Calculated properties

## Ru2RhPt (P4mm)
r2SCAN results
Ru–Ru nearest-neighbor distance: 2.63 Å
dNN(Ru–Rh): 2.68 Å
Pt–Pt nearest-neighbor distance: 2.70 Å

## Tl3Mn2Br8 (C2/m, #12)
HSE06 results
max abs(m) in Mn atomic spheres: 4.28 μB

## ordered In0.8Ga0.2As (I-4, #82)
HSE06 results
net magnetic moment μ: 0.00 μB per atom

## Sr7CaCo3Fe5O24 (Cm, #8)
r2SCAN+U results
cell volume per atom: 11.3 Å³ per atom